Simulation summary

r2SCAN+U+rVV10 predicts that VS2F5 (space group No. 1) has a cell volume (Z = 1) of 127.4 Å³. r²SCAN predicts that SrLa2W2ReN9 (space group P-1) has a cell volume (30 atoms) of 532.5 Å³. HSE06 gives Pb6SnO8 (space group Fm-3m) a cell volume of 1083 Å³ and a number of formula units Z of 4. r2SCAN+rVV10 gives Rb2MgHf2Se6 (space group No. 12) a cell volume (Z = 2) of 631.0 Å³ and a volume per atom of 28.68 Å³. PET-OMat-S (machine-learned potential) gives CoCdSb2S2 (space group No. 6) a cell volume of 127.2 Å³ and a number of formula units Z of 1. r²SCAN gives LuFe4As2 (space group No. 136) a cell volume of 207.9 Å³ and a number of formula units Z of 2. MACE-MPA-0 (machine-learned potential) gives Ta3WNi2 (space group Fmm2) a cell volume of 365.8 Å³, a number of formula units Z of 4 and a volume per atom of 15.24 Å³. OFR2 predicts that NiPdIn4 (space group No. 123) has a cell volume (Z = 1) of 122.0 Å³. HSE06+D3(BJ) gives C28H22O2S4 (space group No. 14) (remark: doubtful: the cell isn't fully relaxed) a cell volume of 1195 Å³, a number of atoms in the cell of 112 and a volume per atom of 10.67 Å³. MACE-MPA-0 (machine-learned potential) gives BaAuZn2Ge (space group I4mm) a cell volume (Z = 2) of 226.6 Å³ and a volume per atom of 22.66 Å³. GGA-PBEsol predicts that bcc iron (space group No. 229) has a cell volume of 21.59 Å³ and a number of atoms in the cell of 2. r²SCAN predicts that Pt5Te4 (space group No. 14) has a cell volume of 393.0 Å³ and a number of formula units Z of 2. MEAM (force field) gives NiPt (space group No. 10) a cell volume of 156.3 Å³ and a number of formula units Z of 6. SevenNet-0+D3(BJ) (machine-learned potential) predicts that GaAlSTeSe (space group No. 1) has a cell volume of 502.0 Å³ and a number of atoms in the cell of 20. optPBE-vdW gives Ru4CoCu3Al8 (space group No. 38) a cell volume (32 atoms) of 427.8 Å³. r²SCAN gives NiVTe2 (space group No. 53) a cell volume of 369.6 Å³ and a number of formula units Z of 4. r2SCAN+SOC gives SrTiO3 (space group R-3) a cell volume (hexagonal axes, Z = 6) of 396.7 Å³ and a volume per atom of 13.22 Å³. r²SCAN predicts that TiVN (space group No. 129) has a cell volume of 65.86 Å³ and a number of formula units Z of 2. MACE-MPA-0 (machine-learned potential) predicts that TbGa2 (space group No. 191) has a cell volume of 63.76 Å³, a number of atoms in the cell of 3 and a volume per atom of 21.25 Å³. r²SCAN predicts that LiPtTe (space group No. 216) has a cell volume of 234.2 Å³ and a number of atoms in the cell of 12. r²SCAN predicts that ordered SrMg0.5Zn1.5Ag2 (space group No. 115) has a cell volume of 223.5 Å³, a number of atoms in the cell of 10 and a volume per atom of 22.35 Å³. r²SCAN predicts that CuPt3 (space group No. 123) has a cell volume of 57.51 Å³ and a number of atoms in the cell of 4. r2SCAN+rVV10 predicts that CoRuCuAl2 (space group No. 99) has a cell volume (10 atoms) of 121.9 Å³. r²SCAN gives LiBSe2 (space group No. 122) a cell volume (Z = 4) of 283.9 Å³.